Computed values

Task: estimate the PBEsol+DMFT result for TiAlB4 (P6/mmm).
Answer: electronic specific-heat coefficient γ 3.066 mJ/(mol K²)

Q: What does PBEsol+DMFT give for NiZn2 (P-3m1)?
A: The electronic specific-heat coefficient γ is 4.800 mJ/(mol K²).

Q: What does PBEsol+DMFT give for ZrHfNbN3 (P3m1)?
A: The electronic specific-heat coefficient γ is 5.034 mJ/(mol K²).

Task: estimate the PBEsol+DMFT result for Ti2HfMoC4 (C2/m) (-0.75% (001) biaxial strain).
Answer: electronic specific-heat coefficient γ 6.728 mJ/(mol K²)

Task: estimate the PBEsol+DMFT result for MnHfH6 (R-3m).
Answer: electronic specific-heat coefficient γ 40.712 mJ/(mol K²)

Q: What does PBEsol+DMFT give for an IrCo3(11-20) slab (P-6m2) (3.9 Å thick layer)?
A: The electronic specific-heat coefficient γ is 134.84 mJ/(mol K²).

Task: estimate the PBEsol+DMFT result for TiZrCrRu (P4mm).
Answer: electronic specific-heat coefficient γ 22.140 mJ/(mol K²)

Task: estimate the PBEsol+DMFT result for RbTiBr3 (P6_3/mmc) (-2.4% biaxial strain parallel to (11-20), zero out-of-plane strain).
Answer: electronic specific-heat coefficient γ 46.615 mJ/(mol K²)

Q: What does PBEsol+DMFT give for FeCo2B (Pnma)?
A: The electronic specific-heat coefficient γ is 47.00 mJ/(mol K²).

Q: What does PBEsol+DMFT give for Ru2Sb3 (R-3c) (on the lattice of Fe2Sb3)?
A: The electronic specific-heat coefficient γ is 7.380 mJ/(mol K²).

Task: estimate the PBEsol+DMFT result for TaTiSi2As2 (P4mm).
Answer: electronic specific-heat coefficient γ 4.314 mJ/(mol K²)

Task: estimate the PBEsol+DMFT result for rhombohedral LaCuO3.
Answer: electronic specific-heat coefficient γ 3.700 mJ/(mol K²)

Q: What does PBEsol+DMFT give for La2Pd2PBiO2 (P4mm) (2.5 GPa)?
A: The electronic specific-heat coefficient γ is 7.976 mJ/(mol K²).

Task: estimate the PBEsol+DMFT result for NiVO4 (P2/c) (-2.25% strain along the [010] axis, no transverse cell relaxation).
Answer: electronic specific-heat coefficient γ 32.298 mJ/(mol K²)

Q: What does PBEsol+DMFT give for WPt2Co (Ama2)?
A: The electronic specific-heat coefficient γ is 19.600 mJ/(mol K²).

Q: What does PBEsol+DMFT give for MoAs2 (P63/mmc)?
A: The electronic specific-heat coefficient γ is 1.215 mJ/(mol K²).

Task: estimate the PBEsol+DMFT result for MgZrPdZn (F-43m).
Answer: electronic specific-heat coefficient γ 4.280 mJ/(mol K²)

Task: estimate the PBEsol+DMFT result for Ti2InN MAX phase.
Answer: electronic specific-heat coefficient γ 7.408 mJ/(mol K²)

Q: What does PBEsol+DMFT give for Mn2AlB2 MAB phase (Cmmm) (+2.4% biaxial strain in the (001) plane, other dimensions held)?
A: The electronic specific-heat coefficient γ is 21.115 mJ/(mol K²).

Q: What does PBEsol+DMFT give for Mo2In2C (P63/mmc)?
A: The electronic specific-heat coefficient γ is 5.200 mJ/(mol K²).

Task: estimate the PBEsol+DMFT result for Y2CoNi3Si3Ge (P-4m2).
Answer: electronic specific-heat coefficient γ 20.24 mJ/(mol K²)

Task: estimate the PBEsol+DMFT result for NbSnPtSe6 (R3).
Answer: electronic specific-heat coefficient γ 9.234 mJ/(mol K²)

Task: estimate the PBEsol+DMFT result for CuAsS4 (C2/m).
Answer: electronic specific-heat coefficient γ 3.588 mJ/(mol K²)

Task: estimate the PBEsol+DMFT result for ordered Ba0.5Sr0.5Ni2Zn3 (Amm2).
Answer: electronic specific-heat coefficient γ 7.884 mJ/(mol K²)